When K2BaS2 (potassium barium sulfide) [I4/mmm, No. 139] is calculated with BEEF-vdW, the cell volume (Z = 2) is 313.7 Å³.

We ran HSEsol on Mo4IrRhCo2 intermetallic [P4/mmm, No. 123] and found that its volume of the conventional unit cell is 105.7 Å³ and its number of atoms in the cell is 8.

We ran DFT (PBEsol) on Ga6SbAs5 [P31m, No. 157] and found that its conventional cell volume (Z = 1) is 286.3 Å³.

When RbBa2O6At [R-3] is calculated with PET-MAD-S 1.6 (machine-learned potential), the conventional cell volume (hexagonal axes) is 550.3 Å³ and the number of formula units Z is 3.

When Nb2Co2GaSb (niobium cobalt gallium antimonide) [I-42d, No. 122] is calculated with DFT (PBEsol), the unit cell volume (24 atoms) is 386.0 Å³.

We ran r2SCAN+rVV10 on NbSb2O3 [P4/mmm] and found that its volume of the conventional unit cell (6 atoms) is 90.82 Å³.

We ran SevenNet-l3i5 (machine-learned potential) on La4B2O3N2 [Cm, No. 8] and found that its unit cell volume is 320.5 Å³, its number of atoms in the cell is 22 and its volume per atom is 14.57 Å³.

We ran HSE06 hybrid DFT on Cs4BeAs2 (cesium beryllium arsenide) [R-3m, No. 166] and found that its volume of the conventional unit cell (hexagonal axes, Z = 3) is 917.4 Å³.

We ran r2SCAN+rVV10 on Ba3VSe5 [P63/mcm] and found that its unit-cell volume (54 atoms) is 1490 Å³ and its volume per atom is 27.59 Å³.

We ran DFT (PBEsol) on SrPtSn [P213] and found that its cell volume is 334.3 Å³ and its number of atoms in the cell is 12.

When ScGe2 [Cmcm] is calculated with DFT (PBEsol), the unit cell volume is 213.1 Å³ and the number of formula units Z is 4.

When orthorhombic perovskite YScO3 is calculated with r2SCAN+D3(BJ), the cell volume V (Z = 4) is 242.7 Å³ and the volume per atom is 12.14 Å³.

We ran LDA+U on Pb3Sn2TiO9 [Pm] and found that its unit-cell volume is 197.5 Å³ and its number of formula units Z is 1.

When ZrTaNb2N4 (zirconium tantalum niobium nitride) [P3m1, No. 156] is calculated with MACE-MPA-0 (machine-learned potential), the unit cell volume is 88.91 Å³ and the number of formula units Z is 1.

We ran DFT-LDA on LaYSeP [R3m, No. 160] and found that its unit-cell volume (hexagonal axes, 12 atoms) is 290.9 Å³.

When K2SF2Cl4 [I4/mmm, No. 139] is calculated with r2SCAN meta-GGA, the volume of the unit cell (18 atoms) is 414.0 Å³.

We ran r2SCAN+U on NiCoFeO4 (nickel cobalt iron oxide) [Imma, No. 74] and found that its unit cell volume (Z = 4) is 275.5 Å³.

We ran r2SCAN+rVV10 on Cs4Cu3O4 (cesium copper oxide) [I4/mmm, No. 139] and found that its unit cell volume is 530.0 Å³, its number of atoms in the cell is 22 and its volume per atom is 24.09 Å³.

When Ti2VCu3 intermetallic [P3m1, No. 156] is calculated with AM05, the volume of the conventional unit cell is 79.29 Å³ and the number of formula units Z is 1.

We ran PET-MAD-S 1.6 (machine-learned potential) on L10 PtPd and found that its unit cell volume is 30.27 Å³, its number of atoms in the cell is 2 and its volume per atom is 15.13 Å³.

When SnAlF5 (tin aluminum fluoride) [Immm, No. 71] is calculated with r2SCAN meta-GGA, the unit cell volume (14 atoms) is 207.3 Å³.

When W4MnFeB4 (tungsten manganese iron boride) [P4/mbm, No. 127] is calculated with r2SCAN meta-GGA, the cell volume V is 211.4 Å³, the number of atoms in the cell is 20 and the volume per atom is 10.57 Å³.

We ran r2SCAN meta-GGA on TiPd3SiGe [P-6m2] and found that its unit-cell volume (6 atoms) is 89.12 Å³.

We ran r2SCAN meta-GGA on NaAg2YF6 (sodium silver yttrium fluoride) [C2/m, No. 12] and found that its unit cell volume is 298.8 Å³ and its number of formula units Z is 2.

When TaTi5Pt2 intermetallic [P-4m2, No. 115] is calculated with EAM (force field), the unit-cell volume is 138.9 Å³, the number of atoms in the cell is 8 and the volume per atom is 17.36 Å³.

We ran HSE06 hybrid DFT on Fe4Co5Al3 intermetallic [Imm2, No. 44] (remark: doubtful) and found that its volume of the conventional unit cell (24 atoms) is 284.7 Å³.

When GaSe (gallium selenide) [Fm-3m, No. 225] is calculated with r2SCAN meta-GGA, the volume of the unit cell is 163.9 Å³ and the number of atoms in the cell is 8.

When Sr3N2 (strontium nitride) [P-3m1, No. 164] is calculated with DFT (PBEsol), the volume of the unit cell (5 atoms) is 121.4 Å³.

We ran PET-OMat-S (machine-learned potential) on Sn2SeTe [P4/mmm, No. 123] and found that its volume of the conventional unit cell is 121.5 Å³ and its number of formula units Z is 1.

When Ti3TaIr2O (titanium tantalum iridium oxide) [Fd-3m, No. 227] is calculated with r2SCAN meta-GGA, the cell volume is 1622 Å³, the number of atoms in the cell is 112 and the volume per atom is 14.48 Å³.

We ran r2SCAN+rVV10 on TlHoTe2 (thallium holmium telluride) [R-3m, No. 166] and found that its unit-cell volume (hexagonal axes, 12 atoms) is 403.8 Å³.

When TbCd2Ga [Fm-3m] is calculated with MACE-MPA-0 (machine-learned potential), the unit cell volume is 364.4 Å³ and the number of atoms in the cell is 16.